When YC6 in R-3m is calculated with PBEsol, the unit cell volume (hexagonal axes) is 212.1 Å³, the number of formula units Z is 3 and the volume per atom is 10.10 Å³.
When AsO (arsenic monoxide) in P-1 is calculated with r²SCAN+D3(BJ), the unit cell volume is 62.83 Å³ and the number of formula units Z is 2.
We ran PBE on YH (yttrium monohydride) in P-3m1 and found that its unit cell volume is 139.6 Å³, its number of formula units Z is 4 and its volume per atom is 17.45 Å³.
When Au4Te2SeS in Cm is calculated with HSE06 (remark: doubtful: it relaxed to a cell whose proportions differ from the given one's by over 8%), the unit cell volume is 420.0 Å³ and the number of formula units Z is 2.
We ran GFN1-xTB (tight binding) on TaSi4C5 in P3m1 and found that its unit cell volume (Z = 1) is 117.8 Å³.
When α-molybdenum monoboride is calculated with PET-MAD-S 1.6 (machine-learned potential), the unit-cell volume (Z = 8) is 164.9 Å³ and the volume per atom is 10.31 Å³.
We ran r²SCAN on OsNbAs in F-43m and found that its unit cell volume is 214.3 Å³ and its number of formula units Z is 4.
We ran r²SCAN on C15 Co2Hf in Fd-3m and found that its volume of the conventional unit cell is 327.1 Å³, its number of atoms in the cell is 24 and its volume per atom is 13.63 Å³.
We ran PET-OMAD-S (machine-learned potential) on SrCaCu2P2 in P-3m1 and found that its unit cell volume is 113.4 Å³ and its number of formula units Z is 1.
We ran r²SCAN+U on FeAsO4 in I-4 and found that its unit cell volume is 213.5 Å³ and its number of formula units Z is 2.
We ran PBEsol on SrSeO3 in Pnma and found that its cell volume V is 301.0 Å³ and its number of formula units Z is 4.
When RhIrSrO6 in P-31m is calculated with r²SCAN, the cell volume (Z = 2) is 249.5 Å³ and the volume per atom is 13.86 Å³.
We ran MACE-MPA-0 (machine-learned potential) on CoRh in P4/mmm and found that its unit cell volume is 25.69 Å³ and its number of formula units Z is 1.
We ran r²SCAN on Ti4Mo2ZnGe in P4/mmm and found that its unit-cell volume (Z = 1) is 124.9 Å³.
We ran r²SCAN+D4 on wurtz-kesterite SnZnLi2Se4 and found that its volume of the unit cell (16 atoms) is 392.3 Å³.
When In3SrNaP4 in P-43m is calculated with r²SCAN, the unit cell volume (Z = 1) is 249.2 Å³.